Calculated properties

r²SCAN gives the titanium vanadium carbide TiV₅C₃ (space group C2/m, monoclinic) an interband contribution to ε_2 at 3 eV of 14 and an interband contribution to ε_2 at 5 eV of 8.9.
r²SCAN gives intermetallic La₆Mg₅In (space group Cmmm, orthorhombic) an interband contribution to ε_2 at 0.5 eV of 31, an interband contribution to ε_2 at 0.75 eV of 26, an interband contribution to ε_2 at 1 eV of 35, an interband contribution to ε_2 at 1.25 eV of 36, an interband contribution to ε_2 at 1.5 eV of 29 and an interband contribution to ε_2 at 2 eV of 18.